DFT results

With r2SCAN+rVV10, we obtain for TaAs in P-6m2, hexagonal a magnetic moment per formula unit of 0.00 μB.